Calculated properties

Within r2SCAN, NbRuIrPt (Pmmm) (remark: metallic, and in good metals electrons carry most of the heat) is found to have a Pugh's ratio B/G of 1.61, a longitudinal speed of sound of 5.88 km s⁻¹, a vt of 3.42 km s⁻¹, an average sound speed v_avg of 3.80 km s⁻¹, a Debye temp. of 460 K and a minimum lattice thermal conductivity of 1.2 W m⁻¹ K⁻¹.
CoTi₆As₂ (P6̄2m) was studied in r2SCAN (remark: metallic, and in good metals electrons carry most of the heat), where its Pugh's ratio B/G equals 1.70, its longitudinal speed of sound equals 6.64 km s⁻¹, its vt equals 3.82 km s⁻¹, its average sound speed v_avg equals 4.24 km s⁻¹, its Debye temp. equals 506 K and its minimum lattice thermal conductivity equals 1.3 W m⁻¹ K⁻¹.